r²SCAN + SOC predicts that triclinic C22H26N4O4 [P-1, #2] has a valence-band spin-splitting energy of 0.00 meV, a valence-band spin-splitting coefficient α of 0.00 eV Å, a magnitude of the conduction-band spin splitting of 0.00 meV and a CB spin-splitting coefficient α of 0.00 eV Å.